SbSiTe3 (R-3); derived from diffusion Monte Carlo on cohesion (with LDA's fixed nodes) and from the RPA on formation and cohesion (on r2SCAN's orbitals); shortfall of the RPA's cohesive energy: 0.12 eV per atom